Cs2Zn3GeP4 in C222 | r2SCAN+rVV10 | mean Bader basin volume (Cs): 34.2 Å³ | mean Bader basin volume (Zn): 13.7 Å³ | mean Bader basin volume (Ge): 15.3 Å³ | mean Bader basin volume (P): 28.2 Å³
Mg2La3YO8 in Amm2 | DFT (PBEsol) | median energy of the optical transitions: 7.861 eV
Fe4P3 in C2/m | DFT (r2SCAN) | log moment slope with log volume: 1.50 | hydrostatic bulk modulus: 163 GPa
CaNi2RhB in P4/mmm | DFT (r2SCAN) | elastic constant (C11): 275 GPa | elastic constant (C12): 77.6 GPa | elastic constant (C13): 82.1 GPa | elastic constant (C33): 331 GPa | elastic constant (C44): 53.0 GPa | elastic constant (C66): 48.4 GPa
Bi2O2(SO4) in C2/c, Pb_Bi center | r2SCAN with HSE06 band edges | transition level above valence band (+1/-1): 0.96 eV | transition level below conduction band (+1/-1): 3.08 eV
Pt5GaP in P4/mmm, holes | HSE06 with spin–orbit coupling | Seebeck coefficient at 300 K (doping 1e+18 per cm³): 1 μV/K | Seebeck coefficient at 300 K (doping 1e+19 per cm³): 1 μV/K | Seebeck coefficient at 300 K (doping 1e+20 per cm³): 2 μV/K | Seebeck coefficient at 300 K (doping 1e+21 per cm³): 6 μV/K
Na2UO2(P2O7) in Pna21 | hybrid DFT (HSE06) | calculated least direct gap: 4.31 eV | calculated band gap with spin-orbit coupling: 4.08 eV | calculated least direct gap with spin-orbit coupling: 4.08 eV
Ba6TeS4 in Cmcm | r2SCAN+rVV10 | field gradient Vzz (Te): -7.66 ×10²¹ V/m² | field gradient's asymmetry (Te): 0.98
Ni2Rh3 in C2/m | DFT (r2SCAN) | mean Bader charge (Ni): 0.20 e | mean Bader charge (Rh): -0.13 e
KScMo2O8 in P-3m1 | DFT (r2SCAN) | bulk modulus: 36 GPa
L12 Mn3Sb | DFT (r2SCAN) | states at Fermi level with spin-orbit coupling: 0.76 per eV per atom
N in C2/c, at 4 GPa | r2SCAN+D3(BJ) | hole mass (harmonic mean over directions): 3.198 m_e
YMg5Pd in Cmcm | DFT (r2SCAN) | formation energy: -0.3 eV/atom
MnFeB2 in P21/m | DFT (r2SCAN) | bulk modulus: 234 GPa
Ca(110)/Bi2SiO5(110) interface | r2SCAN+rVV10 | shortest distance across: 2.15 Å | interface dipole: 0.42 eV
Bi2MgHfO6 in P21/c, T = 300 K | DFT (r2SCAN) | median free path (heat carriers): 23 nm | median speed (heat carriers): 2.2 km/s | median lifetime (heat carriers): 8.5 ps